[r2SCAN+SOC] hexagonal Al₃RuHf₂ [P6₃/mmc]: cell volume V = 199.9 Å³, number of atoms in the cell = 12
[PET-OMAD-S (machine-learned potential)] tetragonal NiMg [P4/mmm]: unit cell volume = 27.31 Å³, number of formula units Z = 1
[r2SCAN+D3(BJ)] hexagonal Bi₂Ti₆P [P6̄2m]: cell volume = 160.2 Å³, number of atoms in the cell = 9, volume per atom = 17.79 Å³
[PET-OMAD-S (machine-learned potential)] orthorhombic SiAl [Cmmm]: unit cell volume (Z = 2) = 61.37 Å³, volume per atom = 15.34 Å³
[SevenNet-0 (machine-learned potential)] rhombohedral ScGaO₃ [R3c]: cell volume (hexagonal axes, 30 atoms) = 329.4 Å³
[DFT (r2SCAN)] orthorhombic FeMg₃H₆ [Cmcm]: volume of the conventional unit cell = 339.6 Å³, number of atoms in the cell = 40, volume per atom = 8.490 Å³
[PET-MAD-S 1.6 (machine-learned potential)] cubic WO₃: volume of the unit cell = 54.67 Å³, number of formula units Z = 1
[DFT (PBE)] cubic ZnNaF₃ [Pm3̄m]: unit cell volume (5 atoms) = 66.81 Å³, volume per atom = 13.36 Å³
[DFT (r2SCAN)] Mo₆PbS₈ Chevrel phase: unit cell volume (hexagonal axes, 45 atoms) = 865.8 Å³
[r2SCAN+rVV10] monoclinic Y₂B₆O₁₀(OH)₄·H₂O [C2/c]: cell volume (116 atoms) = 1024 Å³, volume per atom = 8.830 Å³
[DFT (PBEsol)] rhombohedral Rh₄TiMg₃ [R3̄m]: unit cell volume (hexagonal axes) = 346.9 Å³, number of formula units Z = 3, volume per atom = 14.46 Å³
[DFT (r2SCAN)] orthorhombic Pd₃TaSi₅ [Imm2]: cell volume = 298.7 Å³, number of formula units Z = 2